Calculated properties

Task: estimate the DFT (r2SCAN) result for La2ScAl (P4mm).
Answer: (ρλ)_max (worst transport axis) 84.9 ×10⁻¹⁶ Ω m²

Task: estimate the DFT (r2SCAN) result for As4NiPd3TiZr2 (Pm).
Answer: (ρλ)_max (worst transport axis) 210 ×10⁻¹⁶ Ω m²

Task: estimate the DFT (r2SCAN) result for AlCu5Pd2 (Pbam).
Answer: (ρλ)_max (worst transport axis) 16.2 ×10⁻¹⁶ Ω m²

Task: estimate the DFT (r2SCAN) result for Sc2RuGaC (P4/mmm).
Answer: (ρλ)_max (worst transport axis) 13.9 ×10⁻¹⁶ Ω m²

Task: estimate the DFT (r2SCAN) result for ZrRuAl5 (P4/mmm).
Answer: (ρλ)_max (worst transport axis) 16.3 ×10⁻¹⁶ Ω m²

Q: What does DFT (r2SCAN) give for NiSr (Cmcm)?
A: The (ρλ)_max (worst transport axis) is 42.5 ×10⁻¹⁶ Ω m².

Q: What does DFT (r2SCAN) give for tetragonal GaMn2Ni (I-4m2)?
A: The (ρλ)_max (worst transport axis) is 16.9 ×10⁻¹⁶ Ω m² and the degree of transport spin polarisation is 26 %.

Task: estimate the DFT (r2SCAN) result for As4HfNi2Pd2TiZr (Pm).
Answer: (ρλ)_max (worst transport axis) 116 ×10⁻¹⁶ Ω m²

Task: estimate the DFT (r2SCAN) result for AlAuCu (I4mm).
Answer: (ρλ)_max (worst transport axis) 13.0 ×10⁻¹⁶ Ω m²

Q: What does r2SCAN+rVV10 give for YSc2Sb (Cmcm)?
A: The (ρλ)_max (worst transport axis) is 92.0 ×10⁻¹⁶ Ω m².

Task: estimate the r2SCAN+rVV10 result for SSe3SnZr (Pmn21).
Answer: (ρλ)_max (worst transport axis) 875 ×10⁻¹⁶ Ω m²

Q: What does DFT (r2SCAN) give for H2Pu2SeTe (P-3m1)?
A: The (ρλ)_max (worst transport axis) is 231 ×10⁻¹⁶ Ω m² and the degree of transport spin polarisation is 100 %.

Task: estimate the DFT (r2SCAN) result for CoPRu (Pnma).
Answer: (ρλ)_max (worst transport axis) 26.4 ×10⁻¹⁶ Ω m² and degree of transport spin polarisation 46 %

Task: estimate the DFT (r2SCAN) result for Ba5Nb5O14 (P2/m).
Answer: (ρλ)_max (worst transport axis) 69.0 ×10⁻¹⁶ Ω m² and degree of transport spin polarisation 0.0 %

Task: estimate the DFT (r2SCAN) result for Fe7Ge4 (P-6m2).
Answer: (ρλ)_max (worst transport axis) 24.4 ×10⁻¹⁶ Ω m² and degree of transport spin polarisation 68 %

Q: What does DFT (r2SCAN) give for C3Ga3Mn4Ti2 (C2/c)?
A: The (ρλ)_max (worst transport axis) is 36.1 ×10⁻¹⁶ Ω m² and the degree of transport spin polarisation is 5 %.